When Rb2TaOF5 (space group I4mm) is calculated with r²SCAN + spin-orbit coupling, the spin splitting of the valence band is 33 meV and the spin splitting of the conduction band is 0.00 meV.
When SrOsIrSe6 (space group P312) is calculated with PBEsol+SOC, the near-Fermi-level density of states (DOS, window half-width ≈ 0.2 eV) is 0.600 states/eV per atom.
When a vanadium vacancy in wolframite-type InVO4 (defect formation energy minimized over growth conditions) is calculated with r²SCAN with HSE06 band edges (remark: further charges may be stable), the formation energy for EF in the middle of the band gap is 7.15 eV.
When C12H32N2O20P4Sn6 (space group P-1) is calculated with r²SCAN+rVV10, the second-order elastic constant C24 is 15.1 GPa, the second-order elastic constant C25 is 6.8 GPa, the second-order elastic constant C26 is 11.2 GPa, the second-order elastic constant C34 is 3.9 GPa, the second-order elastic constant C35 is 0.4 GPa and the second-order elastic constant C36 is 3.1 GPa.
We ran SevenNet-l3i5 (machine-learned potential) on a Rh dopant on a Si site in TaSi2 (space group P3112) (site fraction 1/18) and found that its substitution energy is 0.3 eV.
We ran hybrid DFT (HSE06) on HfTiNi2Ge4 (space group P4mm) and found that its near-Fermi-level density of states (DOS, window half-width ≈ 0.2 eV) is 0.425 states/eV per atom, its isotropic shear modulus μ (Hill approximation) is 68.89 GPa, its VRH Young's modulus is 176.2 GPa, its elastic constant C11 is 209.3 GPa, its elastic constant C12 is 82.39 GPa and its elastic constant C13 is 103.1 GPa.
We ran r²SCAN + spin-orbit coupling on YCrTeO6 (space group P-31c) and found that its magnetocrystalline anisotropy K is 0.082 MJ/m³ and its magnetocrystalline anisotropy (MCA) is 0.057 meV per magnetic atom.
When Ca2ScPt4Si3 (space group P-4m2) is calculated with DFT (r2SCAN), the ΔHf is -1.1 eV per atom.
When W3MoTe2Se6 (space group P-6m2) is calculated with r²SCAN+rVV10 and r²SCAN, the most intense Raman peak is 177 cm⁻¹, the strongest Raman peak area as % of total spectral area is 70, the Raman efficiency of the strongest peak is 7900 ×10⁻⁹ per cm per sr, the total Raman scattering efficiency is 11000 ×10⁻⁹ per cm per sr and the isotropic average of the electronic dielectric tensor is 13.02.
We ran DFT (r2SCAN) on Ag3ScZrTe5 (space group P21/m) and found that its calculated density is 6.77 g/cm^3, its energy relative to the most stable decomposition products is 31 meV atom⁻¹ and its cohesion energy is 3.66 eV per atom.
We ran DFT (r2SCAN) on Y3Rh7P2 (space group Cmmm) and found that its G-modulus is 59.5 GPa, its elastic modulus is 160 GPa, its Poisson's ratio σ is 0.34, its calculated density is 8.64 g/cm^3, its hydrostatic bulk modulus is 167 GPa and its universal elastic anisotropy (AU) is 0.27.
We ran DFT (r2SCAN) on Sr2Ni4SnGe3 (space group P-4m2) and found that its 3d orbital population per Ni atom (occupied states) is 8.9, its EF-referenced center of mass of the occupied Ni 3d partial DOS is -1.83 eV, its 5s orbital population per Sn atom (occupied states) is 1.5, its EF-referenced center of mass of the occupied Sn 5s partial DOS is -7.69 eV, its 5p orbital population per Sn atom (occupied states) is 3.0 and its EF-referenced center of mass of the occupied Sn 5p partial DOS is -3.20 eV.
When a N dopant on a C site (next to 3 Nb and 3 V) in TaNb4VC3 (space group P3m1) (site fraction 1/12) is calculated with hybrid DFT (HSE06), the substitution energy is -1.1 eV.
We ran hybrid DFT (HSE06) on NaZn2(SO3)2(OH)·H2O (space group P-1) and found that its calculated minimum direct band gap is 6.24 eV and its calculated Eg (with SOC) is 6.22 eV.
When InGaAs2(100) (P-4m2) [zincblende (110)] with a CdSe(110) (F-43m) overlayer, lattice match 3 is calculated with r²SCAN+rVV10, the work of separation is 0.504 J m-2, the shortest interfacial contact distance is 2.44 Å and the potential step due to the interface dipole is 0.143 eV.
We ran r²SCAN+rVV10 shifted to the HSE06 gap on SrPb4S5 (space group Immm) and found that its zero-frequency electronic refractive index is 3.25, its high-frequency dielectric constant ε∞ is 10.6, its refractive index n (λ = 589 nm) is 3.92, its double refraction at long wavelengths is 0.169, its Δn at 589 nm is 0.330 and its optical absorption edge at 1 μm⁻¹ (direct transitions only) is 1.61 eV.
We ran DFT (r2SCAN) on the (11-20) surface of Ni2Ge (space group P63/mmc) (no spin) and found that its workfunction is 4.9 eV.
We ran DFT (r2SCAN) on LiYbAlF6 (space group P-31c) and found that its G-modulus is 37.2 GPa, its elastic modulus is 95.6 GPa, its Poisson's ratio σ is 0.29, its calculated density is 4.96 g/cm^3, its hydrostatic bulk modulus is 74.2 GPa and its universal elastic anisotropy (AU) is 1.6.
We ran rSCAN on PdCuSc2 (space group Fm-3m) (keeping the PdCuAl2 lattice) and found that its near-Fermi-level density of states (DOS, window half-width ≈ 0.2 eV) is 0.601 states/eV per atom and its ⟨vF⟩ is 5.532 10⁵ m/s.
When O vacancy in H-type La2Si2O7 (space group P-1) (site 2i at 0.06 0.98 0.15) is calculated with hybrid DFT (HSE06) (remark: further charges may be stable), the ε(−/2−) − Ev is 6.44 eV and the Ec − ε(−/2−) is 0.44 eV.
We ran r²SCAN+rVV10 on Hg5ZnSe2Te4 (space group P3m1) and found that its ΔHf is -0.2 eV per atom.
We ran r²SCAN+rVV10 on F-43m BeS(110) on F-43m LiAlSi(110) and found that its work of separation is 0.38 J m-2, its shortest interfacial contact distance is 2.38 Å and its potential step due to the interface dipole is 0.70 eV.
We ran r²SCAN+U on Ra3VO5 (space group I4/mcm) and found that its V–O nearest-neighbor distance is 1.79 Å and its Ra–O nearest-neighbor distance is 2.75 Å.
We ran r²SCAN+rVV10 shifted to the HSE06 gap on RbKBa2Br6 (space group R3) and found that its refractive index perpendicular to the c axis at 589 nm is 1.68 and its refractive index nc at 589 nm is 1.66.
When a F dopant on a Te site in La2Cu2O2TeS (space group P4mm) (defect formation energy minimized over growth conditions) is calculated with r²SCAN with HSE06 band edges, the formation energy (charge +1, Fermi level at VBM) is 1.24 eV, the formation energy (charge 0, Fermi level at VBM) is 2.08 eV and the formation energy (charge -1, Fermi level at VBM) is 2.72 eV.
In experiments on unstrained BeO (bromellite, P63mc), the highest zone-centre phonon is 1097 cm⁻¹ (Raman). We ran DFT (r2SCAN) on wurtzite BeO (space group P63mc) (+1% uniaxial strain along [1-100]) (remark: without LO-TO splitting) and found that its highest phonon wavenumber at q = 0 (without LO–TO splitting) is 892 cm⁻¹.
We ran DFT (r2SCAN) on Nb3NiN (space group Cmcm) and found that its magnetization is 0.056 T and its Fermi-level spin polarization is -1 %.
When Dy3Si3O10F (space group P21/c) is calculated with hybrid DFT (HSE06) (remark: 4f levels left out), the calculated minimum direct band gap is 7.01 eV.
When Bi substituting for Te (site 1 of 2) in SrCa5Te6 (space group C2/m) (1 in 18) is calculated with DFT-PBEsol, the calculated maximum bandgap in the neighbourhood of the Fermi energy is 1.067 eV and the calculated energy gap between occupied and unoccupied states is 0.000 eV.
When In3AlAs2Sb2 (space group Cmm2) (-0.5% strain applied along the [010] axis) is calculated with DFT (r2SCAN) (remark: without LO-TO splitting), the highest phonon wavenumber at q = 0 (without LO–TO splitting) is 309 cm⁻¹.
We ran DFT (r2SCAN) on Sr2Pt3O8 (space group R-3m) and found that its incompressibility is 127 GPa.
When SrCdO2 (space group P3121) is calculated with hybrid DFT (HSE06), the cell volume per atom is 18 A^3/atom.